First-principles data

r2SCAN+rVV10 run on Sr3LaNb3O12 (R3) finished: shear modulus of elasticity = 65 GPa, elastic modulus = 167 GPa
r2SCAN run on La3Th3PaO13 (R3) finished: shear modulus of elasticity = 72 GPa, elastic modulus = 188 GPa
r2SCAN run on Rh2ZnIn2 (Immm, no. 71) finished: shear modulus of elasticity = 53.9 GPa, elastic modulus = 143 GPa, Poisson's ratio = 0.33, theoretical density = 9.65 g/cm³, bulk modulus = 137 GPa, AU = 0.36
r2SCAN run on Ba4CrPa3O12 (Im-3m) finished: shear modulus of elasticity = 65.2 GPa, elastic modulus = 168 GPa, Poisson's ratio = 0.29, theoretical density = 7.51 g/cm³, bulk modulus = 133 GPa, AU = 0.23
r2SCAN+rVV10 run on Na3SbTe3 (P2_13, no. 198) finished: shear modulus of elasticity = 9.7 GPa, elastic modulus = 24.8 GPa, Poisson's ratio = 0.28, theoretical density = 4.40 g/cm³, bulk modulus = 18.5 GPa, AU = 0.00
r2SCAN run on Sr3CdO4 (Pm-3m, no. 221) finished: shear modulus of elasticity = 60 GPa, elastic modulus = 150 GPa
r2SCAN run on Cu2HfGa (P63/mmc) finished: shear modulus of elasticity = 68.3 GPa, elastic modulus = 178 GPa, Poisson's ratio = 0.30, theoretical density = 10.5 g/cm³, bulk modulus = 148 GPa, AU = 0.04
r2SCAN+rVV10 run on KSrPS4 (Pnma, no. 62) finished: shear modulus of elasticity = 7 GPa, elastic modulus = 19 GPa
r2SCAN run on Ca5Ag4Ge (P4/mmm, no. 123) finished: shear modulus of elasticity = 19.9 GPa, elastic modulus = 51.5 GPa, Poisson's ratio = 0.30, theoretical density = 4.73 g/cm³, bulk modulus = 42.0 GPa, AU = 0.28
r2SCAN run on Hf6CoGa2 (P-62m, no. 189) finished: shear modulus of elasticity = 67.6 GPa, elastic modulus = 172 GPa, Poisson's ratio = 0.27, theoretical density = 12.3 g/cm³, bulk modulus = 127 GPa, AU = 0.10
r2SCAN run on Ta3V2B6 (Cmmm, no. 65) finished: shear modulus of elasticity = 234 GPa, elastic modulus = 557 GPa, Poisson's ratio = 0.19, theoretical density = 10.8 g/cm³, bulk modulus = 298 GPa, AU = 0.08
r2SCAN run on VMnCo4Ga2 (R-3m, no. 166) finished: shear modulus of elasticity = 102 GPa, elastic modulus = 260 GPa, Poisson's ratio = 0.27, theoretical density = 8.53 g/cm³, bulk modulus = 189 GPa, AU = 0.90
r2SCAN run on TiCoPt (Pmmn) finished: shear modulus of elasticity = 53 GPa, elastic modulus = 144 GPa
r2SCAN run on Sc5Si2S2 (Cmce, no. 64) finished: shear modulus of elasticity = 54.2 GPa, elastic modulus = 136 GPa, Poisson's ratio = 0.26, theoretical density = 3.51 g/cm³, bulk modulus = 93.6 GPa, AU = 0.66
r2SCAN run on MnIrS3 (R-3, no. 148) finished: shear modulus of elasticity = 43.4 GPa, elastic modulus = 114 GPa, Poisson's ratio = 0.32, theoretical density = 6.55 g/cm³, bulk modulus = 101 GPa, AU = 0.48
r2SCAN run on Ti2Pd2InGa (P-6m2, no. 187) finished: shear modulus of elasticity = 49.1 GPa, elastic modulus = 132 GPa, Poisson's ratio = 0.34, theoretical density = 8.34 g/cm³, bulk modulus = 134 GPa, AU = 0.66